r2SCAN meta-GGA run on ZnMnInS4 in #74, at 300 K finished: frequency below which phonons contribute 50% of κL = 39 cm-1, frequency below which phonons contribute 90% of κL = 123 cm-1
r2SCAN+rVV10 run on BaLa2Se4 in #63, at 600 K finished: frequency below which phonons contribute 50% of κL = 52 cm-1, frequency below which phonons contribute 90% of κL = 150 cm-1
r2SCAN meta-GGA run on Hf2N2Se in P-3m1, at 300 K finished: frequency below which phonons contribute 50% of κL = 99 cm-1, frequency below which phonons contribute 90% of κL = 175 cm-1
r2SCAN meta-GGA run on IrAsTe in P213, at 300 K finished: frequency below which phonons contribute 50% of κL = 67 cm-1, frequency below which phonons contribute 90% of κL = 122 cm-1
r2SCAN+rVV10 run on Rb2PdTe2 in #71, at 300 K finished: frequency below which phonons contribute 50% of κL = 31 cm-1, frequency below which phonons contribute 90% of κL = 68 cm-1
r2SCAN meta-GGA run on Pd2Sc2O7 in #227, at 600 K finished: frequency below which phonons contribute 50% of κL = 66 cm-1, frequency below which phonons contribute 90% of κL = 190 cm-1
r2SCAN+U run on Mg2InMoO6 in #1, at 600 K finished: frequency below which phonons contribute 50% of κL = 64 cm-1, frequency below which phonons contribute 90% of κL = 170 cm-1
r2SCAN meta-GGA run on Ba2La3Si3O12F in P63/m, at 600 K finished: frequency below which phonons contribute 50% of κL = 44 cm-1, frequency below which phonons contribute 90% of κL = 136 cm-1
r2SCAN meta-GGA run on KHoP4O12 in #15, at 300 K finished: frequency below which phonons contribute 50% of κL = 59 cm-1, frequency below which phonons contribute 90% of κL = 449 cm-1
r2SCAN+rVV10 run on Ca4MgTe5 in R-3m, at 300 K finished: frequency below which phonons contribute 50% of κL = 52 cm-1, frequency below which phonons contribute 90% of κL = 98 cm-1
r2SCAN meta-GGA run on Ba2SiN2 in #64, at 300 K finished: frequency below which phonons contribute 50% of κL = 42 cm-1, frequency below which phonons contribute 90% of κL = 210 cm-1
r2SCAN meta-GGA run on BaGe2 (barium digermanide) in #62, at 600 K finished: frequency below which phonons contribute 50% of κL = 29 cm-1, frequency below which phonons contribute 90% of κL = 57 cm-1